Task: estimate the HSE12 result for Rh2CoNiAl4 in P4mm (remark: another spin order may be lower).
Answer: net magnetic moment 1.43 μB per formula unit

Task: estimate the vdW-DF-C09 result for monostrontium ruthenate (SrRuO₃) in No. 140.
Answer: magnetic moment 1.51 μB per formula unit

Q: What does r²SCAN give for Ag₅Fe₃Al₂O₁₀ (silver iron aluminum oxide) in No. 6?
A: The magnetic moment is 0.00 μB per formula unit.

Q: What does HSE give for MgMnO₃ ilmenite (remark: not the ground state)?
A: The magnetic moment is 3.0 μB/formula unit.

Task: estimate the DFT-LDA result for the Nb-Co-Ir compound Nb₄Co₃Ir₅ in No. 10.
Answer: net magnetic moment 0.00 μB per formula unit

Q: What does r²SCAN give for Zn2In2N3 in P-3m1?
A: The net magnetisation per formula unit is 0.00 μ_B.

Q: What does PBEsol+SOC give for Ba₃Fe₂GeO₉ in No. 164 (remark: another spin order may be lower)?
A: The net magnetic moment is 7.97 μB/formula unit.

Task: estimate the GGA-PBEsol result for WCr₂PtN (tungsten chromium platinum nitride) in No. 123.
Answer: magnetic moment per formula unit 0.00 μB